DFT results

crystal	symmetry	theory	result
orthorhombic La₃Co	Pnma	DFT (PBEsol)	volume of the unit cell 440.6 Å³; number of formula units Z 4
tetragonal LaRuRhP₂	I4̄m2	SevenNet-l3i5 (machine-learned potential)	volume of the unit cell 179.5 Å³; number of atoms in the cell 10; volume per atom 17.95 Å³